DFT results

Within HSE06, Br2 I4 Pu1 Rb2 (No. 12) is found to have a theoretical least direct gap of 1.55 eV.